Computed values

1. SrNb6Sn6 (P6/mmm): r2SCAN bare plasma frequency ωpl 2.62 eV, vF,rms 3.50 ×10⁵ m/s, bulk resistivity × electron mean free path 28.1 ×10⁻¹⁶ Ω m², ωp,min 1.85 eV, largest principal value of ωp 2.92 eV, resistivity × MFP along the best axis 23.1 ×10⁻¹⁶ Ω m²
2. ordered Si0.125Ge0.875 (No. 115), +3% [001] uniaxial strain, lateral dimensions fixed: GFN1-xTB (tight binding) calculated band gap 0.00 eV
3. LiPuZrSe4 (No. 74): r2SCAN+rVV10 EFG Vzz (Li) 0.01 ×10²¹ V/m², EFG Vzz (Zr) -3.27 ×10²¹ V/m², quadrupole asymmetry parameter for zirconium 0.78, size of the Zr NMR quadrupolar coupling CQ 13.9 MHz, highest-frequency Zr NQR line 3.82 MHz
4. Ba6Co7F26 (Cm): r2SCAN+U energy offset ΔE to the next same-spin valence band 0.03 eV, E_VBM − E_VBM(opposite spin) 0.05 eV
5. Zr4AuC2As (No. 187): r2SCAN real part of the relative permittivity at 633 nm 4.3, absorptive part ε2 of the complex permittivity for 633 nm light 6.2
6. HgMnSeTe (No. 156): r2SCAN enthalpy of formation -0.43 eV atom⁻¹
7. Ba4In2N (No. 141): r2SCAN number of 5p electrons per barium atom in filled states 6.0, EF-referenced center of mass of the occupied Ba 5p partial DOS -13.81 eV, number of 5s electrons per indium atom in filled states 1.6, EF-referenced center of mass of the occupied In 5s partial DOS -4.80 eV, number of 5p electrons per indium atom in filled states 2.8, EF-referenced center of mass of the occupied In 5p partial DOS -0.76 eV
8. K3Bi2TiTe6 (No. 12): r2SCAN+rVV10 hull distance 15 meV per atom, cohesive energy 3.14 eV atom⁻¹, ρ_calc 5.43 g/cm^3